First-principles data

| Crystal | Space group | System | Method | Remark | Result |
|---|---|---|---|---|---|
| monoclinic K$_{6}$Tl$_{3}$Hg$_{10}$VS$_{20}$ | C2 | - | HSE06 hybrid DFT | - | theoretical energy gap 1.51 eV |
| orthorhombic TlHgAsS$_{3}$ | Cmce | n-type conduction | r2SCAN + spin-orbit coupling | - | Seebeck coefficient (1e+18 cm⁻³ doping, 900 K) -604 μV/K; Seebeck coefficient (1e+19 cm⁻³ doping, 900 K) -408 μV/K; Seebeck coefficient (1e+20 cm⁻³ doping, 900 K) -226 μV/K |
| triclinic AgP$_{15}$ | P-1 | holes | HSE06 + spin-orbit coupling | - | Seebeck coefficient (1e+18 cm⁻³ doping, 300 K) 570 μV/K; Seebeck coefficient (1e+19 cm⁻³ doping, 300 K) 374 μV/K; Seebeck coefficient (1e+20 cm⁻³ doping, 300 K) 192 μV/K; Seebeck coefficient (1e+21 cm⁻³ doping, 300 K) 40 μV/K |
| Zr2CoIr2CuAl2 | P-4m2 | - | r2SCAN meta-GGA | - | occupation n_3d per Cu atom 9.7; mean energy of the filled copper 3d states measured from the Fermi level -3.46 eV; occupation n_3p per Al atom 2.5; mean energy of the filled aluminum 3p states measured from the Fermi level -3.55 eV |
| orthorhombic PaMn$_{3}$Ni$_{2}$ | Amm2 | - | r2SCAN meta-GGA | - | maximum local magnetic moment 3.40 Bohr magnetons; spontaneous magnetization 0.00 T; absolute spin polarisation at the Fermi level 0.00 %; ferromagnetic stabilization energy relative to the lowest competing magnetic order -58 meV per magnetic atom |
| KAuO | I4/mmm | - | HSE06 hybrid DFT | - | theoretical direct gap E$_{g}$^dir 3.03 eV; theoretical electronic band gap E$_{g}$ with SOC included 2.62 eV; theoretical minimum direct band gap with spin-orbit coupling 2.71 eV |
| rhombohedral HgZn$_{3}$Se$_{3}$Te | R3m | - | PET-OMAD-S (machine-learned potential) | - | bulk modulus B 55 GPa |
| amorphous Si51B37P12 oxide | - | - | r2SCAN+rVV10 | a learned potential made the glass | high-frequency relative permittivity (ε$_{∞}$) 2.18; total static dielectric constant 3.88 |
| In$_{0.1875}$Ga$_{0.8125}$As$_{0.1875}$Sb$_{0.8125}$/InPSb (Sb content 31.25%) heterostructure on a (001) GaSb substrate | - | - | HSE06 + spin-orbit coupling | - | valence band discontinuity ΔE$_{v}$ (positive if higher in In$_{0.1875}$Ga$_{0.8125}$As$_{0.1875}$Sb$_{0.8125}$) 0.380 eV; theoretical E$_{g}$(In$_{0.1875}$Ga$_{0.8125}$As$_{0.1875}$Sb$_{0.8125}$) 0.344 eV |
| SrYAuSe3 | Cmcm | - | r2SCAN+rVV10 | - | mean atomic volume 25.0 Å3/atom |
| rhombohedral CaSbF$_{6}$ | R-3 | - | r2SCAN meta-GGA | - | in-plane (ab) hole effective mass 23 m_0; hole mass parallel to the c-axis 13 m_0 |
| Zn2Ga4Al | R-3m | - | r2SCAN meta-GGA | - | mean atomic volume 17.0 Å3/atom |
| TlHgSnBr5 | C2/c | - | r2SCAN+rVV10 | - | EFG V$_{zz}$ (Tl) 12.9 ×10²¹ V/m²; asymmetry parameter of the electric field gradient at Tl 0.05; EFG V$_{zz}$ (Sn) -7.33 ×10²¹ V/m²; asymmetry parameter of the electric field gradient at Sn 0.07 |
| cubic perovskite LiBaH$_{3}$ | - | - | r2SCAN meta-GGA | - | average LO phonon energy 117 meV |
| triclinic Pm$_{3}$AuO$_{6}$ | P-1 | - | r2SCAN shifted to the HSE06 gap | - | long-wavelength refractive index 2.12; electronic dielectric constant 4.49; RI at 589 nm 2.18; long-wavelength Δn 0.253; birefringence at 589 nm 0.298; Abbe value 25 |
| monoclinic Bi$_{2}$Se$_{3}$ | C2/m | n-type conduction | r2SCAN + spin-orbit coupling | The undoped crystal's own electrons and holes change the coefficient by 10 μV/K or more up to 10¹⁸ per cm³ at 600 K and up to 10¹⁹ at 900 K, and the second set's often at heavier doping and lower temperature too. Those values hang on the gap, and on giving electrons and holes the same relaxation time. r2SCAN usually makes a gap too narrow. HSE06 gives these bands a gap of 0.57 eV | Seebeck coefficient (1e+18 cm⁻³ doping, 900 K) -124 μV/K; Seebeck coefficient (1e+19 cm⁻³ doping, 900 K) -196 μV/K; Seebeck coefficient (1e+20 cm⁻³ doping, 900 K) -158 μV/K; Seebeck coefficient (1e+21 cm⁻³ doping, 900 K) -34 μV/K |